Computed values

Q: What does DFT-r2SCAN give for CdZn4S4Te (R3m, no. 160)?
A: The lowest zone-center optical phonon frequency (negative if imaginary) is 34.02 cm⁻¹.

Task: estimate the SOGGA result for chromium monocarbide (CrC) (Fm-3m, no. 225) (+1.6% isotropic strain within the (110) plane).
Answer: lowest zone-center optical phonon frequency (negative if imaginary) 457.5 cm⁻¹

Task: estimate the DFT-HSE06 result for MgZr2Si (P4/mmm, no. 123).
Answer: lowest zone-center optical phonon frequency (negative if imaginary) 171.7 cm⁻¹

Task: estimate the DFT-HSE06 result for hcp Co (P63/mmc) (+3% shear strain between [1-100] and [0001]) (remark: doubtful: it relaxed to a cell whose proportions differ from the given one's by over 8%).
Answer: lowest zone-center optical phonon frequency (negative if imaginary) -425.1 cm⁻¹

Q: What does rVV10 give for TiMo3S6Te2 (P3m1, no. 156)?
A: The lowest zone-center optical phonon frequency (negative if imaginary) is 15.96 cm⁻¹.

Task: estimate the DFT-r2SCAN result for ZnN6 (C2, no. 5) (under uniaxial strain of +3% in the [100] direction, other dimensions fixed).
Answer: lowest zone-center optical phonon frequency (negative if imaginary) 56.59 cm⁻¹, orientationally averaged electronic relative permittivity εr,∞ 2.867 and direction-averaged n(0) 1.693

Q: What does PET-OMat-S (machine-learned potential) give for Zn4SSeTe2 (R3m)?
A: The lowest zone-center optical phonon frequency (negative if imaginary) is 35.47 cm⁻¹.

Task: estimate the DFT-PBEsol result for ScNi4Au (F-43m) (+3.6% uniaxial strain along [111], other dimensions held).
Answer: lowest zone-center optical phonon frequency (negative if imaginary) 100.6 cm⁻¹